Ga4AsP3 [P-43m, #215] / DFT-r2SCAN / energy above the convex hull 6 meV per atom / cohesion energy 3.55 eV/atom / ρ 4.45 g cm⁻³
Tl3VO4 [Imm2, #44] / DFT-r2SCAN / energy above the convex hull 7 meV per atom / cohesion energy 4.46 eV/atom / ρ 7.68 g cm⁻³ / formation energy with SOC -1.618 eV/atom
Sr3AlAs3 [Pnma, #62] / r2SCAN+rVV10 / energy above the convex hull 14 meV per atom / cohesion energy 3.94 eV/atom / ρ 4.37 g cm⁻³; vs measured: Sr3AlAs3 (orthorhombic): density = 4.29 g/cm³ (200 K, from X-ray cell)
MgGeP2 [I-42d] / DFT-r2SCAN / energy above the convex hull 4 meV per atom / cohesion energy 3.49 eV/atom / ρ 2.99 g cm⁻³; vs measured: MgGeP2 (sphalerite, F-43m): density = 2.92 g/cm³ (298 K, X-ray)
C16H13FN2O2 [P-1] / r2SCAN+rVV10 / energy above the convex hull 260 meV per atom / cohesion energy 5.16 eV/atom / ρ 1.45 g cm⁻³
K5MnH8 [Cmmm, #65] / DFT-r2SCAN / energy above the convex hull 57 meV per atom / cohesion energy 2.06 eV/atom / ρ 1.50 g cm⁻³
Ca3BeON2 [P4/mmm] / DFT-r2SCAN / energy above the convex hull 10 meV per atom / cohesion energy 4.94 eV/atom / ρ 2.89 g cm⁻³
TcO3Cl [P21/c] / r2SCAN+rVV10 / energy above the convex hull 0.0 meV per atom / cohesion energy 4.57 eV/atom / ρ 3.36 g cm⁻³
Na3Ac2NpTe6 [C2/m] / r2SCAN+rVV10 / energy above the convex hull 5 meV per atom / cohesion energy 4.13 eV/atom / ρ 6.01 g cm⁻³ / formation energy with SOC -1.518 eV/atom
LuYCr2O8 [F222, #22] / r2SCAN+U / energy above the convex hull 6 meV per atom / ρ 5.32 g cm⁻³
Li2CePuSe4 [P2/m, #10] / DFT-r2SCAN / energy above the convex hull 0.0 meV per atom / cohesion energy 4.40 eV/atom / ρ 5.93 g cm⁻³
TaFeAs [F-43m, #216] / DFT-r2SCAN / energy above the convex hull 53 meV per atom / cohesion energy 5.53 eV/atom / ρ 11.43 g cm⁻³ / formation energy with SOC -0.367 eV/atom
Ba2HgThS5 [Cmc21, #36] / r2SCAN+rVV10 / energy above the convex hull 20 meV per atom / cohesion energy 4.95 eV/atom / ρ 5.87 g cm⁻³ / formation energy with SOC -1.958 eV/atom
LaAs5 [P21/m, #11] / DFT-r2SCAN / energy above the convex hull 27 meV per atom / cohesion energy 3.64 eV/atom / ρ 5.69 g cm⁻³
K2YIO6 [Fm-3m, #225] / DFT-r2SCAN / energy above the convex hull 0.0 meV per atom / cohesion energy 4.30 eV/atom / ρ 4.65 g cm⁻³ / formation energy with SOC -1.878 eV/atom
CsKNa2Se2 [P4mm, #99] / r2SCAN+rVV10 / energy above the convex hull 24 meV per atom / cohesion energy 2.87 eV/atom / ρ 3.36 g cm⁻³